Calculations on PaFeSb in #216 with r²SCAN yield a highest magnetic moment on any atom of 0.77 μ_B and a spontaneous magnetization of 0.00 T.

With GGA-PBE, we obtain for LiBeSb in #186 a magnetic moment per atom of 0.00 μB per atom.

Calculations on Cs2CrI4 in #123 with r²SCAN yield a calculated lowest direct bandgap of 2.11 eV.

With r2SCAN+rVV10, we obtain for Cs3Mo5S10F3 in #5 a mass density of 4.77 g/cm^3 and a cohesive energy Ec of 4.62 eV atom⁻¹.